Compound & Space group & System & Theory & Remark & Result \\
\hline
PtRu$_{2}$La$_{6}$Cl$_{3}$ & No. 12 & - & r²SCAN+rVV10 & - & interband contribution to ε$_{2}$ at 0.5 eV 16; interband contribution to ε$_{2}$ at 0.75 eV 22; interband contribution to ε$_{2}$ at 1 eV 14; interband contribution to ε$_{2}$ at 1.25 eV 8.0; interband contribution to ε$_{2}$ at 1.5 eV 8.1; interband contribution to ε$_{2}$ at 2 eV 11 \\
InCuLu & No. 189 & (0001) facet, Cu$_{2}$In$_{3}$-terminated, with Lu$_{3}$Cu beneath & r²SCAN & - & work function φ 4.3 eV \\
In$_{3}$YSr$_{2}$ & No. 65 & - & r²SCAN & - & principal EFG component V$_{zz}$ at the Y site -2.06 ×10²¹ V/m²; EFG asymmetry (Y) 0.97 \\
GaAl$_{2}$Cd$_{3}$Sb$_{3}$Te$_{3}$ & No. 8 & - & rSCAN & doubtful: it includes the strain energy of another functional's geometry & mixing enthalpy with respect to R3m CdAlSbTe and R3m CdGaSbTe 0.983 meV/atom \\